Task: estimate the r2SCAN+rVV10 result for K4La3PuS8 (R-3m).
Answer: density of states effective mass for electrons 9.2 m₀, Nc at room temperature 7.1e+20 cm⁻³, energy of the next same-spin conduction band above the lowest conduction band 0.00 eV, energy of the opposite-spin conduction band minimum above the CBM 0.56 eV, density of states effective mass of holes 13 m₀ and VB effective density of states at room temperature 1.1e+21 cm⁻³

Q: What does r2SCAN+rVV10 give for C11H7BF9N3 (P21)?
A: The occupation n_2p per N atom is 3.2, the VBM-referenced center of mass of the occupied N 2p partial DOS is -5.33 eV, the occupation n_2p per F atom is 5.4 and the VBM-referenced center of mass of the occupied F 2p partial DOS is -4.86 eV.

Task: estimate the r2SCAN result for V6GaSb (Amm2).
Answer: crystallographic density Dx 7.19 g cm⁻³

Task: estimate the r2SCAN+rVV10 result for Ag3TaSe2S2 (Cmm2).
Answer: rms vibrational amplitude of Ag in the a direction at 298 K 0.190 Å, square root of the b-axis mean-square displacement of Ag at 298 K 0.191 Å, rms displacement of Ag along c at 298 K 0.192 Å, rms vibrational amplitude of Ta in the a direction at 298 K 0.113 Å, square root of the b-axis mean-square displacement of Ta at 298 K 0.110 Å and rms displacement of Ta along c at 298 K 0.113 Å